crystal, space group, case, method, remark, result
Rh5Zn4In, No. 123, -, r2SCAN, -, Rh 4d orbital occupancy per atom 8.7; centre of gravity of the occupied Rh 4d states with respect to the Fermi energy -1.98 eV; Zn 3d orbital occupancy per atom 10; centre of gravity of the occupied Zn 3d states with respect to the Fermi energy -6.71 eV; In 5s orbital occupancy per atom 1.0; centre of gravity of the occupied In 5s states with respect to the Fermi energy -6.69 eV
Mg4PdCu2, No. 166, -, r2SCAN, -, Pd 4d orbital occupancy per atom 9.7; centre of gravity of the occupied Pd 4d states with respect to the Fermi energy -3.32 eV; Cu 3d orbital occupancy per atom 9.9; centre of gravity of the occupied Cu 3d states with respect to the Fermi energy -3.10 eV
NaLi3Sr2Se4, No. 8, -, PBEsol, -, hole effective mass m_h* harmonically averaged over directions 0.554 m_0; shear modulus (VRH average) 23.07 GPa; VRH Young's modulus 57.42 GPa; maximum zone-centre phonon frequency ω_max of the modelled cell 352.1 1/cm; mixing energy relative to Li2SrSe2 and Na2SrSe2 in the P-3m1 structure 19.17 meV atom⁻¹; Poisson's ratio from the Hill-averaged bulk and shear moduli 0.244
Bi2GeO5, No. 36, Ge interstitial (Ge(i)), HSE06, further charges may be stable, zero-phonon line (ZPL) for hole capture at q = +3 2.41 eV; mean phonon energy E_ph for capture of a hole by the +3 charge state 39 meV
Sr3Y3ScS8, No. 166, -, r2SCAN, -, width of the energy range where the principal components of Re ε differ in sign 0.00 eV; average interband ε₂ between 800 and 2500 nm 1.9
Zr2Ge, P-62m, -, r2SCAN, -, vibrational Helmholtz free energy at 50 K 31 meV atom⁻¹; vibrational Helmholtz free energy at 100 K 28 meV atom⁻¹; vibrational Helmholtz free energy at 200 K 11 meV atom⁻¹; vibrational Helmholtz free energy at 298 K -18 meV atom⁻¹; vibrational Helmholtz free energy at 600 K -148 meV atom⁻¹; vibrational Helmholtz free energy at 1000 K -379 meV atom⁻¹
Y5Pt4, No. 12, -, MACE-MPA-0 (machine-learned potential), -, shear modulus (VRH average) 27.08 GPa; VRH Young's modulus 72.75 GPa; Poisson's ratio from the Hill-averaged bulk and shear moduli 0.343; longitudinal wave velocity of the polycrystalline aggregate 3.508 km/s; v_t (polycrystal) 1.714 km/s; Θ_D (elastic) 197.3 K
Ta2MoSi2C5, No. 156, -, PBEsol+DMFT, -, maximum dynamically screened moment of a d shell in the paramagnetic state 0.238 μ_B; largest instantaneous d-shell magnetic moment 1.764 μ_B; m*/m_band 1.067
Fm-3m Al(100) on P63/mmc Ti2GaN(10-11), -, -, r²SCAN+rVV10, -, interfacial work of separation 2.53 J m-2; minimum interfacial distance 2.07 Å; work function of Al minus that of Ti2GaN 0.408 eV
glassy Sn-Si-Zn-O (cation ratio Sn:Si:Zn = 70:16:14), -, -, r2SCAN, a learned potential made the glass, ε(0) 12.976
Ba3Ge2P4, No. 15, -, r²SCAN+rVV10, -, Ba 5p orbital occupancy per atom 6.0; centre of gravity of the occupied Ba 5p states with respect to the top of the valence band -12.98 eV; Ge 4s orbital occupancy per atom 1.3; centre of gravity of the occupied Ge 4s states with respect to the top of the valence band -8.99 eV; Ge 4p orbital occupancy per atom 2.5; P 3p orbital occupancy per atom 4.4
VCo2Si, No. 225, -, PBEsol+SOC, -, net spin moment 0.66 Bohr magnetons per atom